Calculated properties

| crystal | space group | method | conventional cell volume [Å³] | number of atoms in the cell |
|---|---|---|---|---|
| CaBeF4 | I41/a | DFT (r2SCAN) | 259.2 | 24 |